Calculations on Y2PdSn3 [Cm] with r2SCAN yield an average distance from the Y site to its first coordination shell of 3.434 Å.